{"compound": "Cs2VF4", "space_group": "I4/mmm", "method": "r2SCAN+U", "isochoric heat capacity (50 K) [J/(mol K)]": 52.5, "isochoric heat capacity (100 K) [J/(mol K)]": 102.2, "isochoric heat capacity (200 K) [J/(mol K)]": 145.6, "isochoric heat capacity (298 K) [J/(mol K)]": 159.6, "isochoric heat capacity (600 K) [J/(mol K)]": 170.8, "isochoric heat capacity (1000 K) [J/(mol K)]": 172.9}
{"compound": "tetragonal Ca9Al4", "space_group": "I4/m", "method": "DFT (r2SCAN)", "energy above hull [meV/atom]": 37, "cohesive energy [eV/atom]": 2.71, "states at Fermi level [per eV per atom]": 0.78, "unenhanced Sommerfeld coefficient [mJ/(mol K²)]": 23.8, "density [g/cm³]": 1.90}
{"compound": "rhombohedral Tm3Pt4", "space_group": "R-3", "method": "DFT (r2SCAN)", "remark": "4f levels left out", "energy above hull [meV/atom]": 0.0, "states at Fermi level [per eV per atom]": 0.32, "unenhanced Sommerfeld coefficient [mJ/(mol K²)]": 5.39, "density [g/cm³]": 15.65, "formation energy with spin-orbit coupling [eV/atom]": -1.368}
{"compound": "Cu10Sn3 with 2/6 substitution of Sn atoms by Bi", "method": "DFT (r2SCAN)", "remark": "it fails the test of stability", "volume change on forming from the elements [%]": -9.36, "heat of formation [eV/atom]": 0.0860, "energy above competing phases [eV/atom]": 0.1020}
{"compound": "Gd4Ni11In20", "space_group": "C2/m", "method": "DFT (r2SCAN)", "energy above hull [meV/atom]": 9, "cohesive energy [eV/atom]": 3.64, "states at Fermi level [per eV per atom]": 0.38, "unenhanced Sommerfeld coefficient [mJ/(mol K²)]": 31.5, "density [g/cm³]": 8.94}
{"compound": "tetragonal ZrCuGe2", "space_group": "P4/nmm", "method": "DFT (r2SCAN)", "specific heat at 300 K [J/(g K)]": 0.324, "electrons part of heat capacity [J/(mol K)]": 1.2}
{"compound": "orthorhombic Mg4Ru5P2", "space_group": "Pbam", "method": "DFT (r2SCAN)", "energy above hull [meV/atom]": 31, "cohesive energy [eV/atom]": 4.49, "states at Fermi level [per eV per atom]": 0.49, "unenhanced Sommerfeld coefficient [mJ/(mol K²)]": 12.6, "density [g/cm³]": 6.74}
{"compound": "Sc2Pd5Al", "space_group": "Pbam", "method": "DFT (r2SCAN)", "energy above hull [meV/atom]": 0.0, "cohesive energy [eV/atom]": 4.95, "states at Fermi level [per eV per atom]": 0.69, "unenhanced Sommerfeld coefficient [mJ/(mol K²)]": 13.12, "density [g/cm³]": 8.54}
{"compound": "hexagonal YCo3B2", "space_group": "P6/mmm", "lab value": "Sommerfeld coefficient = 13.92 mJ/(mol K²) (specific heat)", "method": "PBEsol+DMFT", "electronic heat capacity coefficient γ [mJ/(mol K²)]": 9.060}
{"compound": "hexagonal Pt2InBi", "space_group": "P-6m2", "method": "r2SCAN, harmonic", "ratio of the lowest phonon gap's upper edge to its lower (1 if there is no gap) by r2SCAN": 1, "zero-point energy by r2SCAN [meV per atom]": 18.9, "vibrational entropy at 298 K by r2SCAN [J/(mol K)]": 179.6}
{"compound": "orthorhombic ZrTaCo", "space_group": "Fddd", "method": "DFT (r2SCAN)", "energy above hull [meV/atom]": 86, "cohesive energy [eV/atom]": 6.25, "states at Fermi level [per eV per atom]": 0.75, "unenhanced Sommerfeld coefficient [mJ/(mol K²)]": 5.34, "density [g/cm³]": 11.07, "formation energy with spin-orbit coupling [eV/atom]": -0.137}
{"compound": "solid Au4Al", "method": "DFT (r2SCAN)", "volume change on forming from the elements [%]": -1.32, "heat of formation [kJ/mol]": -102.5, "energy above competing phases [kJ/mol]": -6.0, "Young's modulus [GPa]": 61.2, "bulk modulus [GPa]": 142, "shear modulus [GPa]": 21}